crystal & symmetry & functional & result \\
\hline
rhombohedral Cu7 Y3 Zn2 & R-3m & DFT (r2SCAN) & plasma frequency 3.99 eV; rms Fermi velocity 4.23 ×10⁵ m/s; resistivity times mean free path 13.8 ×10⁻¹⁶ Ω m²; lowest plasma frequency 3.65 eV; highest plasma frequency 4.15 eV; resistivity times mean free path along best axis 12.2 ×10⁻¹⁶ Ω m² \\
tetragonal Au4 Sc1 V1 & P4/mmm & DFT (r2SCAN) & plasma frequency 3.27 eV; rms Fermi velocity 5.65 ×10⁵ m/s; resistivity times mean free path 29.9 ×10⁻¹⁶ Ω m²; lowest plasma frequency 2.04 eV; highest plasma frequency 3.74 eV; resistivity times mean free path along best axis 23.9 ×10⁻¹⁶ Ω m² \\
FrNi(CO3)2 & R-3 & r2SCAN+U & plasma frequency 1.24 eV; rms Fermi velocity 2.06 ×10⁵ m/s; resistivity times mean free path 66.1 ×10⁻¹⁶ Ω m²; lowest plasma frequency 0.14 eV; highest plasma frequency 1.51 eV; resistivity times mean free path along best axis 44.3 ×10⁻¹⁶ Ω m² \\
rhombohedral Mo6 Ti1 & R-3m & DFT (r2SCAN) & plasma frequency 6.03 eV; rms Fermi velocity 6.85 ×10⁵ m/s; resistivity times mean free path 9.85 ×10⁻¹⁶ Ω m²; lowest plasma frequency 5.49 eV; highest plasma frequency 6.28 eV; resistivity times mean free path along best axis 9.47 ×10⁻¹⁶ Ω m² \\
tetragonal B2 Ru5 V1 Zr2 & P4/mbm & DFT (r2SCAN) & plasma frequency 2.74 eV; rms Fermi velocity 3.56 ×10⁵ m/s; resistivity times mean free path 25.0 ×10⁻¹⁶ Ω m²; lowest plasma frequency 2.70 eV; highest plasma frequency 2.81 eV; resistivity times mean free path along best axis 22.7 ×10⁻¹⁶ Ω m² \\
rhombohedral Au1 C2 Hf4 N1 & R-3m & DFT (r2SCAN) & plasma frequency 4.15 eV; rms Fermi velocity 4.94 ×10⁵ m/s; resistivity times mean free path 15.1 ×10⁻¹⁶ Ω m²; lowest plasma frequency 2.78 eV; highest plasma frequency 4.68 eV; resistivity times mean free path along best axis 11.8 ×10⁻¹⁶ Ω m² \\
monoclinic ordered IrGe$_{0.5}$Si$_{0.5}$ & P2$_{1}$/m & DFT (r2SCAN) & plasma frequency 4.48 eV; rms Fermi velocity 4.69 ×10⁵ m/s; resistivity times mean free path 12.8 ×10⁻¹⁶ Ω m²; lowest plasma frequency 2.57 eV; highest plasma frequency 6.28 eV; resistivity times mean free path along best axis 7.69 ×10⁻¹⁶ Ω m² \\
trigonal In2 Ti3 V1 & P-3m1 & DFT (r2SCAN) & plasma frequency 2.09 eV; rms Fermi velocity 2.09 ×10⁵ m/s; resistivity times mean free path 25.3 ×10⁻¹⁶ Ω m²; lowest plasma frequency 1.88 eV; highest plasma frequency 2.46 eV; resistivity times mean free path along best axis 19.0 ×10⁻¹⁶ Ω m² \\
trigonal C2 Ta3 & P-3m1 & DFT (r2SCAN) & plasma frequency 2.66 eV; rms Fermi velocity 3.54 ×10⁵ m/s; resistivity times mean free path 28.7 ×10⁻¹⁶ Ω m²; lowest plasma frequency 1.44 eV; highest plasma frequency 3.09 eV; resistivity times mean free path along best axis 21.9 ×10⁻¹⁶ Ω m² \\
orthorhombic Mo1 Zr2 & Cmcm & DFT (r2SCAN) & plasma frequency 4.71 eV; rms Fermi velocity 4.14 ×10⁵ m/s; resistivity times mean free path 9.73 ×10⁻¹⁶ Ω m²; lowest plasma frequency 3.65 eV; highest plasma frequency 5.36 eV; resistivity times mean free path along best axis 7.31 ×10⁻¹⁶ Ω m² \\
Ca2Ni4SiP3 & P4mm & DFT (r2SCAN) & plasma frequency 4.18 eV; rms Fermi velocity 4.31 ×10⁵ m/s; resistivity times mean free path 12.7 ×10⁻¹⁶ Ω m²; lowest plasma frequency 3.99 eV; highest plasma frequency 4.53 eV; resistivity times mean free path along best axis 11.0 ×10⁻¹⁶ Ω m² \\
tetragonal Ag4 Au1 Pd5 & P4/mmm & DFT (r2SCAN) & plasma frequency 6.76 eV; rms Fermi velocity 8.54 ×10⁵ m/s; resistivity times mean free path 9.88 ×10⁻¹⁶ Ω m²; lowest plasma frequency 6.17 eV; highest plasma frequency 7.04 eV; resistivity times mean free path along best axis 8.58 ×10⁻¹⁶ Ω m² \\
tetragonal Bi2 Ni2 Pr1 & P4/nmm & DFT (r2SCAN) & plasma frequency 3.67 eV; rms Fermi velocity 5.32 ×10⁵ m/s; resistivity times mean free path 20.6 ×10⁻¹⁶ Ω m²; lowest plasma frequency 3.04 eV; highest plasma frequency 3.95 eV; resistivity times mean free path along best axis 17.8 ×10⁻¹⁶ Ω m² \\
tetragonal Bi3 Ga1 Pd12 & P4/mmm & DFT (r2SCAN) & plasma frequency 3.10 eV; rms Fermi velocity 3.52 ×10⁵ m/s; resistivity times mean free path 20.3 ×10⁻¹⁶ Ω m²; lowest plasma frequency 2.41 eV; highest plasma frequency 3.40 eV; resistivity times mean free path along best axis 17.1 ×10⁻¹⁶ Ω m² \\
YCo2SnC & Cmcm & DFT (r2SCAN) & plasma frequency 3.08 eV; rms Fermi velocity 3.54 ×10⁵ m/s; resistivity times mean free path 19.7 ×10⁻¹⁶ Ω m²; lowest plasma frequency 2.68 eV; highest plasma frequency 3.35 eV; resistivity times mean free path along best axis 16.6 ×10⁻¹⁶ Ω m² \\
orthorhombic Ge3 Ir2 La3 & Cmcm & DFT (r2SCAN) & plasma frequency 2.46 eV; rms Fermi velocity 2.96 ×10⁵ m/s; resistivity times mean free path 26.7 ×10⁻¹⁶ Ω m²; lowest plasma frequency 1.74 eV; highest plasma frequency 3.29 eV; resistivity times mean free path along best axis 16.3 ×10⁻¹⁶ Ω m² \\
monoclinic Bi1 Sb11 & Cm & r2SCAN+rVV10 & plasma frequency 1.81 eV; rms Fermi velocity 7.32 ×10⁵ m/s; resistivity times mean free path 117 ×10⁻¹⁶ Ω m²; lowest plasma frequency 1.69 eV; highest plasma frequency 1.88 eV; resistivity times mean free path along best axis 113 ×10⁻¹⁶ Ω m² \\
LaNi2Si2 & P4/nmm & DFT (r2SCAN) & plasma frequency 4.33 eV; rms Fermi velocity 4.24 ×10⁵ m/s; resistivity times mean free path 11.7 ×10⁻¹⁶ Ω m²; lowest plasma frequency 2.81 eV; highest plasma frequency 4.92 eV; resistivity times mean free path along best axis 9.20 ×10⁻¹⁶ Ω m² \\
YMgAlGe2 & P3m1 & DFT (r2SCAN) & plasma frequency 1.70 eV; rms Fermi velocity 4.12 ×10⁵ m/s; resistivity times mean free path 79.4 ×10⁻¹⁶ Ω m²; lowest plasma frequency 1.39 eV; highest plasma frequency 1.83 eV; resistivity times mean free path along best axis 64.6 ×10⁻¹⁶ Ω m² \\
MgSc6S8 & Fm-3m & DFT (r2SCAN) & plasma frequency 4.54 eV; rms Fermi velocity 7.43 ×10⁵ m/s; resistivity times mean free path 18.0 ×10⁻¹⁶ Ω m² \\
monoclinic Ga1 Rh2 Y2 & C2/c & DFT (r2SCAN) & plasma frequency 2.42 eV; rms Fermi velocity 3.24 ×10⁵ m/s; resistivity times mean free path 29.7 ×10⁻¹⁶ Ω m²; lowest plasma frequency 1.71 eV; highest plasma frequency 3.03 eV; resistivity times mean free path along best axis 20.0 ×10⁻¹⁶ Ω m² \\
orthorhombic Hf1 Pt2 Si1 & Cmcm & DFT (r2SCAN) & plasma frequency 3.67 eV; rms Fermi velocity 4.86 ×10⁵ m/s; resistivity times mean free path 18.7 ×10⁻¹⁶ Ω m²; lowest plasma frequency 2.53 eV; highest plasma frequency 4.46 eV; resistivity times mean free path along best axis 12.6 ×10⁻¹⁶ Ω m² \\
trigonal Am2 Np1 O6 & P-3m1 & r2SCAN+U & plasma frequency 1.98 eV; rms Fermi velocity 1.87 ×10⁵ m/s; resistivity times mean free path 24.0 ×10⁻¹⁶ Ω m²; lowest plasma frequency 1.45 eV; highest plasma frequency 2.19 eV; resistivity times mean free path along best axis 20.2 ×10⁻¹⁶ Ω m² \\
Pd3CuAl2 & P4/mmm & DFT (r2SCAN) & plasma frequency 6.82 eV; rms Fermi velocity 8.53 ×10⁵ m/s; resistivity times mean free path 9.38 ×10⁻¹⁶ Ω m²; lowest plasma frequency 6.65 eV; highest plasma frequency 6.90 eV; resistivity times mean free path along best axis 9.19 ×10⁻¹⁶ Ω m² \\
orthorhombic Ag6 Mg5 Zn1 & Immm & DFT (r2SCAN) & plasma frequency 7.47 eV; rms Fermi velocity 12.0 ×10⁵ m/s; resistivity times mean free path 10.9 ×10⁻¹⁶ Ω m²; lowest plasma frequency 7.02 eV; highest plasma frequency 7.74 eV; resistivity times mean free path along best axis 10.2 ×10⁻¹⁶ Ω m² \\
cubic Al1 Ni1 Y4 & F-43m & DFT (r2SCAN) & plasma frequency 1.61 eV; rms Fermi velocity 1.57 ×10⁵ m/s; resistivity times mean free path 32.5 ×10⁻¹⁶ Ω m² \\
tetragonal Au1 Co3 Sc4 & P4/mmm & DFT (r2SCAN) & plasma frequency 4.42 eV; rms Fermi velocity 5.65 ×10⁵ m/s; resistivity times mean free path 15.7 ×10⁻¹⁶ Ω m²; lowest plasma frequency 4.40 eV; highest plasma frequency 4.47 eV; resistivity times mean free path along best axis 15.1 ×10⁻¹⁶ Ω m² \\
orthorhombic In3 Mg3 Sn2 & Pmmm & DFT (r2SCAN) & plasma frequency 7.81 eV; rms Fermi velocity 11.9 ×10⁵ m/s; resistivity times mean free path 10.2 ×10⁻¹⁶ Ω m²; lowest plasma frequency 6.85 eV; highest plasma frequency 8.25 eV; resistivity times mean free path along best axis 9.39 ×10⁻¹⁶ Ω m² \\
La3Zn2Al7 & R-3m & DFT (r2SCAN) & plasma frequency 3.00 eV; rms Fermi velocity 5.13 ×10⁵ m/s; resistivity times mean free path 29.6 ×10⁻¹⁶ Ω m²; lowest plasma frequency 2.91 eV; highest plasma frequency 3.05 eV; resistivity times mean free path along best axis 28.3 ×10⁻¹⁶ Ω m² \\
monoclinic As1 Ga1 O6 Yb2 & C2/m & DFT (r2SCAN) & plasma frequency 1.62 eV; rms Fermi velocity 0.85 ×10⁵ m/s; resistivity times mean free path 32.5 ×10⁻¹⁶ Ω m²; lowest plasma frequency 1.43 eV; highest plasma frequency 1.75 eV; resistivity times mean free path along best axis 28.0 ×10⁻¹⁶ Ω m² \\
orthorhombic Ba1 Ca1 Sr1 & Fmm2 & DFT (r2SCAN) & plasma frequency 1.91 eV; rms Fermi velocity 2.43 ×10⁵ m/s; resistivity times mean free path 37.1 ×10⁻¹⁶ Ω m²; lowest plasma frequency 1.39 eV; highest plasma frequency 2.13 eV; resistivity times mean free path along best axis 31.5 ×10⁻¹⁶ Ω m² \\
monoclinic Al2 Ni8 Sb1 & C2/m & DFT (r2SCAN) & plasma frequency 4.15 eV; rms Fermi velocity 3.09 ×10⁵ m/s; resistivity times mean free path 9.67 ×10⁻¹⁶ Ω m²; lowest plasma frequency 3.91 eV; highest plasma frequency 4.47 eV; resistivity times mean free path along best axis 8.61 ×10⁻¹⁶ Ω m² \\